Bi2PdSr3 (space group Pnma, #62) by r²SCAN => modulus of rigidity (G) 21 GPa, Young's modulus of elasticity 52 GPa
rocksaline MgMoN2(10-12) covered by tetragonal PrOBr(001) by r2SCAN+rVV10 with HSE06 band edges (remark: 4f levels left out) => ΔEv (PrOBr relative to MgMoN2) -3.00 eV, ΔEc (PrOBr relative to MgMoN2) 1.09 eV